Hf2MnV3 [R-3m] by optPBE-vdW → ΔEf -0.15 eV atom⁻¹
CuGa3Zr4 [Pmm2] by r2SCAN → ΔEf -0.54 eV atom⁻¹
Al2InN2Sb [P3m1] by HSE06 (remark: doubtful: it includes the strain energy of another functional's geometry) → ΔEf -0.18 eV atom⁻¹
Pd2ZnZr [P6_3/mmc] by r2SCAN → ΔEf -0.69 eV atom⁻¹
Br6KPdTl [C2] by r²SCAN+rVV10 → ΔEf -0.80 eV atom⁻¹
N3PSi [Cc] by r2SCAN → ΔEf -0.81 eV atom⁻¹
FeIr9Rh2 [P4/mmm] by r2SCAN → ΔEf -0.04 eV atom⁻¹
Fe4Rh [I4/mmm] by r2SCAN → ΔEf -0.14 eV atom⁻¹
BaTeI [Immm] by PET-MAD-S 1.6 (machine-learned potential) → ΔEf -1.86 eV atom⁻¹
AlIn5P4Sb2 [P3m1] by GAM → ΔEf 0.06 eV atom⁻¹
Br4Cu2KNa [I222] by HSE06 → ΔEf -1.17 eV atom⁻¹
LaGe [P63/mmc], started as wurtzite by BEEF-vdW (remark: doubtful: it includes the strain energy of another functional's geometry) → ΔEf -0.28 eV atom⁻¹
CSbTiZr [P-3m1] by r2SCAN → ΔEf -0.81 eV atom⁻¹
AuCsH3K [P6_3/mmc] by r2SCAN → ΔEf -0.27 eV atom⁻¹
RbCuCoO2 [P21] by r²SCAN+U → ΔEf -1.10 eV atom⁻¹
Ga2MgNi3 [P6_3/mmc] by r2SCAN → ΔEf -0.36 eV atom⁻¹